DFT results

W₂Nb₃ (space group R3̄m)
functional: r2SCAN+SOC
unit cell volume (hexagonal axes): 255.8 Å³
number of atoms in the cell: 15

Al4PAs3 (space group Cm)
functional: DFT (r2SCAN)
unit cell volume: 357.3 Å³
number of atoms in the cell: 16

Cs2LiLuCl6 (space group Fm-3m)
functional: PET-OMAD-S+D3(BJ) (machine-learned potential)
unit cell volume (40 atoms): 1029 Å³

RhAuGeSeS₃ (space group C2/m)
functional: MACE-MPA-0 (machine-learned potential)
volume of the conventional unit cell (Z = 4): 557.3 Å³

CoI₃ (space group C2/m)
functional: rVV10
unit cell volume: 501.9 Å³
number of atoms in the cell: 16

zinc-blende SiGe (space group F-43m)
functional: GFN1-xTB (tight binding)
cell volume: 185.1 Å³
number of formula units Z: 4
volume per atom: 23.14 Å³

VScAsPO₈ (space group Cm)
functional: DFT (PBEsol)
cell volume (Z = 2): 278.5 Å³
volume per atom: 11.60 Å³

MnPdP (space group P-62m)
functional: DFT (r2SCAN)
unit-cell volume (9 atoms): 130.7 Å³

Pt₂AlSi₂ (space group C2/m)
functional: r2SCAN+SOC
conventional cell volume (10 atoms): 160.5 Å³
volume per atom: 16.05 Å³

AlGaCu₂O₄ (space group P2/c)
functional: hybrid DFT (HSE06)
conventional cell volume: 167.5 Å³
number of formula units Z: 2
volume per atom: 10.47 Å³

ZnPbHg6Se8 (space group Pm)
functional: DFT (r2SCAN)
unit cell volume: 475.3 Å³
number of formula units Z: 1

Ca₇GeNb₈F₄₈ (space group R3m)
functional: DFT (r2SCAN)
cell volume (hexagonal axes, Z = 3): 3625 Å³
volume per atom: 18.88 Å³

MgTiRhAl (space group F-43m)
functional: LAK
volume of the unit cell: 247.5 Å³
number of atoms in the cell: 16

Pd₅Ni₂ (space group C2/c)
functional: DFT (r2SCAN)
unit-cell volume: 392.8 Å³
number of formula units Z: 4

Cu₄Pd₈Y (space group I4/mmm)
functional: DFT (r2SCAN)
volume of the unit cell: 386.6 Å³
number of formula units Z: 2
volume per atom: 14.87 Å³

PbAu₄SiP₄ (space group Amm2)
functional: DFT (PBE)
unit cell volume (20 atoms): 420.2 Å³

PtCuO₂ (space group I4₁22)
functional: r2SCAN+U
cell volume V (16 atoms): 189.4 Å³

SnPbC₂ (space group P4̄m2)
functional: PET-OMAD-S (machine-learned potential)
unit cell volume: 68.11 Å³
number of atoms in the cell: 4

Au₂HfMg (space group Fm3̄m)
functional: LAK
conventional cell volume (16 atoms): 302.8 Å³
volume per atom: 18.92 Å³

ZrGe (space group Cmcm)
functional: DFT (r2SCAN)
cell volume: 150.2 Å³
number of formula units Z: 4

MoTi₂NbB₄ (space group Amm2)
functional: hybrid DFT (HSE06)
volume of the conventional unit cell (Z = 2): 167.4 Å³
volume per atom: 10.46 Å³

CaTiO3 (space group P4mm)
functional: rigid-ion Morse (force field)
remark: doubtful
volume of the conventional unit cell: 56.97 Å³
number of formula units Z: 1

BaY2Sc29S32 (space group P4/mmm)
functional: DFT (r2SCAN)
unit cell volume: 1174 Å³
number of formula units Z: 1

Mg₄NAsCl₂ (space group I4̄m2)
functional: PET-OMAD-S (machine-learned potential)
unit-cell volume (16 atoms): 281.1 Å³
volume per atom: 17.57 Å³